Calculated properties

* YCuO₃ (yttrium copper oxide) (P6₃cm): r2SCAN meta-GGA solar absorptance of an opaque sample 70 %, visible light transmission (VLT) through a 10 nm film 59 %, width of the photon-energy range with hyperbolic dispersion 0.00 eV, average imaginary part of the interband relative permittivity (800–2500 nm) 6.6
* Ga–Ge–Se glass (27 at.% Ga, 38 at.% Ge and 35 at.% Se): r2SCAN meta-GGA (remark: a learned potential made the glass) total dielectric constant (electronic + ionic) 15.811
* Ag₂CdGeS₄ (Pmn2₁), negative charge carriers (e⁻): r2SCAN + spin-orbit coupling S at carrier concentration 1e+18 cm⁻³ and T = 300 K -270 μV/K, S at carrier concentration 1e+19 cm⁻³ and T = 300 K -105 μV/K, S at carrier concentration 1e+20 cm⁻³ and T = 300 K -29 μV/K
* alpha-Bi₂O₂(SeO₃) (Aem2), vacant O site (VO), site 4a at 0 0 0.25, in the growth that favours it most: r2SCAN+rVV10 with HSE06 band edges (remark: further charges may be stable) defect formation energy at the valence band maximum (q = +2) -3.00 eV, defect formation energy at the valence band maximum (q = +1) 0.09 eV, defect formation energy at the valence band maximum (q = 0) 2.37 eV